{"formula": "VSeBr", "sg": "P21/m", "case": "at 6 GPa", "xc": "HSE06+D3", "longest distance from Se to its first shell of neighbours [Å]": 2.463, "change in volume [%]": -14.34}
{"formula": "Mg2ZnHgSe4", "sg": "Cm", "case": "-2% uniaxial strain along [100]", "xc": "HSE06", "longest distance from Se to its first shell of neighbours [Å]": 2.659, "mean transverse strain [%]": 0.604}